Simulation summary

Al1 Ca3 Na3 Sb4 in P6₃mc, recoil-free γ-ray resonance absorption by antimony-121 by r2SCAN+rVV10 → ⟨δ⟩ relative to InSb 1.32 mm/s